Formula & Space group & System & Theory & Computed smallest direct gap [eV] & expt. \\
\hline
ordered BaAl0.5Ga0.5SnH & P3m1, no. 156 & - & DFT-HSE06 & 1.020 & - \\
Al2Se3 (aluminum selenide) & Pna2_1, no. 33 & - & PBE0 & 2.540 & Al2Se3 (defect wurtzite, P63mc): band gap = 3.1 eV (300 K) \\
ordered In0.2Ga0.4Al0.4P & I-4m2, no. 119 & under biaxial strain of -3% in the (001) plane & DFT-HSE06 & 2.164 & - \\
Sr2LaBiO6 & R-3, no. 148 & - & DFT-HSE06 & 4.207 & - \\